Simulation summary

Calculations on Ag1 Au6 Cr1 (space group P4/mmm) with r2SCAN yield a d ln M/d ln V of 0.06 and a bulk modulus of 139 GPa.

Calculations on GdPdZn (space group P-62m) with r2SCAN yield a d ln M/d ln V of 0.03 and a bulk modulus of 92.7 GPa.